Simulation summary

r2SCAN+rVV10 with HSE06 band edges gives Pr2O2S (0001) deposited on Ba2HfS4 (001) (remark: 4f levels left out) a valence offset (film less substrate) of -0.45 eV and a conduction offset (film less substrate) of 1.80 eV.